Calculated properties

Formula, Symmetry, Case, Method, Average hole mobility in the strained plane at 300 K [cm2/V·s]
ordered AlP0.5As0.5, "P-4m2, no. 115", +3% biaxial strain parallel to (001), PBEsol on HSE06 bands+SOC, 260.6